Calculated properties

Q: What does PET-OMat-S+D3(BJ) (machine-learned potential) give for CsSiS3 (space group P-1) (at the lattice parameters of CsSiSe3) (remark: without LO-TO splitting)?
A: The maximum zone-center phonon frequency (no LO-TO splitting) is 642 cm-1.

Q: What does rVV10 give for Sc2SiGeS6 (space group R3) (remark: without LO-TO splitting)?
A: The maximum zone-center phonon frequency (no LO-TO splitting) is 483 cm-1.

Q: What does PBEsol give for SrO4 (space group C2/c) (remark: without LO-TO splitting)?
A: The maximum zone-center phonon frequency (no LO-TO splitting) is 1210 cm-1.

Task: estimate the SevenNet-0 (machine-learned potential) result for Sb2CrO2Se3 (space group I4/mmm) (remark: without LO-TO splitting).
Answer: maximum zone-center phonon frequency (no LO-TO splitting) 413 cm-1

Q: What does HSE06 give for HgCd3Se3Te (space group P3m1) (at the lattice parameters of HgZn3Se3Te) (remark: without LO-TO splitting)?
A: The maximum zone-center phonon frequency (no LO-TO splitting) is 234 cm-1.

Q: What does HSE06 give for TiTa3 (space group Immm) (at p = 8 GPa) (remark: without LO-TO splitting)?
A: The maximum zone-center phonon frequency (no LO-TO splitting) is 241 cm-1.

Task: estimate the MACE-MPA-0 (machine-learned potential) result for GaAl4As5 (space group I-4m2) (remark: without LO-TO splitting).
Answer: maximum zone-center phonon frequency (no LO-TO splitting) 350 cm-1

Task: estimate the PBEsol result for Ti3Zn2Si (space group P4/mmm) (remark: without LO-TO splitting).
Answer: maximum zone-center phonon frequency (no LO-TO splitting) 370 cm-1

Task: estimate the MACE-MPA-0 (machine-learned potential) result for Hf2ZnNi3Al2 (space group P3m1) (remark: without LO-TO splitting).
Answer: maximum zone-center phonon frequency (no LO-TO splitting) 343 cm-1

Q: What does PBEsol give for KTiO3 (space group C2/m) (remark: without LO-TO splitting)?
A: The maximum zone-center phonon frequency (no LO-TO splitting) is 909 cm-1.

Q: What does optB88-vdW give for TiBr2 (space group R3m) (at the lattice parameters of TiCl2) (remark: without LO-TO splitting)?
A: The maximum zone-center phonon frequency (no LO-TO splitting) is 355 cm-1.

Q: What does r²SCAN give for CaPbF6 (space group R-3) (remark: without LO-TO splitting)?
A: The maximum zone-center phonon frequency (no LO-TO splitting) is 550 cm-1.

Q: What does LDA give for ZrMoSe4 (space group P-6m2) (on the lattice of TiMoSe4) (remark: without LO-TO splitting)?
A: The maximum zone-center phonon frequency (no LO-TO splitting) is 337 cm-1.

Task: estimate the PBEsol result for RuAsSe (space group P21) (remark: without LO-TO splitting).
Answer: maximum zone-center phonon frequency (no LO-TO splitting) 321 cm-1

Q: What does PET-OMAD-S (machine-learned potential) give for Ti2Pt2SnSi (space group P-4m2) (remark: without LO-TO splitting)?
A: The maximum zone-center phonon frequency (no LO-TO splitting) is 325 cm-1.

Task: estimate the r²SCAN result for L12 NbRu3 (-0.8% equibiaxial strain in (111)) (remark: without LO-TO splitting).
Answer: maximum zone-center phonon frequency (no LO-TO splitting) 211 cm-1